Computed values

* Ti4C2BiSb (P-6m2): r2SCAN field gradient Vzz (Sb) -28.2 ×10²¹ V/m², field gradient's asymmetry (Sb) 0.00, quadrupole coupling size (Sb) 370 MHz, highest NQR line (Sb) 111 MHz
* triclinic intermetallic VRu$_2$Ir (P1): r2SCAN formation energy -0.31 eV/atom